First-principles data

r²SCAN run on Ga₄Pt₃IrLa₂ [#115] finished: resistivity–mean free path product along the worst axis = 26.7 ×10⁻¹⁶ Ω m²
r²SCAN run on Ga₄CuPdSc₂ [#38] finished: resistivity–mean free path product along the worst axis = 40.4 ×10⁻¹⁶ Ω m²
r2SCAN+rVV10 run on Ce₂KSe₄ [#74] finished: resistivity–mean free path product along the worst axis = 741 ×10⁻¹⁶ Ω m², degree of spin polarization of the current = 100 %
r2SCAN+rVV10 run on Bi₃YLa₂ [#139] finished: resistivity–mean free path product along the worst axis = 147 ×10⁻¹⁶ Ω m²
r2SCAN+rVV10 run on Mn₃La₄Sb₈ [#121] finished: resistivity–mean free path product along the worst axis = 185 ×10⁻¹⁶ Ω m², degree of spin polarization of the current = 17 %
r²SCAN run on Zn₄NiY [#187] finished: resistivity–mean free path product along the worst axis = 13.7 ×10⁻¹⁶ Ω m²
r²SCAN run on Fe₈HfY₃ [#160] finished: resistivity–mean free path product along the worst axis = 24.5 ×10⁻¹⁶ Ω m², degree of spin polarization of the current = 63 %
r²SCAN run on Al₄Ir₂Y [#62] finished: resistivity–mean free path product along the worst axis = 31.0 ×10⁻¹⁶ Ω m²
r²SCAN run on PdNi₃Y₄ [#6] finished: resistivity–mean free path product along the worst axis = 23.8 ×10⁻¹⁶ Ω m²
r²SCAN run on BiAgMg₂ [#123] finished: resistivity–mean free path product along the worst axis = 12.2 ×10⁻¹⁶ Ω m²
r²SCAN run on D019 Fe₃Ge [#194] finished: resistivity–mean free path product along the worst axis = 13.2 ×10⁻¹⁶ Ω m², degree of spin polarization of the current = 68 %
r²SCAN run on Ti2Ni2RhPtAl2 [P-4m2] finished: resistivity–mean free path product along the worst axis = 134 ×10⁻¹⁶ Ω m²
r²SCAN run on ordered Zr₀.₅Ti₀.₅PdCuIn [#115] finished: resistivity–mean free path product along the worst axis = 19.4 ×10⁻¹⁶ Ω m²
r²SCAN run on Ti₅Si [#189] finished: resistivity–mean free path product along the worst axis = 19.7 ×10⁻¹⁶ Ω m²
r²SCAN run on AlAu₃Cu₄ [#123] finished: resistivity–mean free path product along the worst axis = 13.6 ×10⁻¹⁶ Ω m²
r²SCAN run on SnZn₃Ca₄ [#166] finished: resistivity–mean free path product along the worst axis = 13.7 ×10⁻¹⁶ Ω m²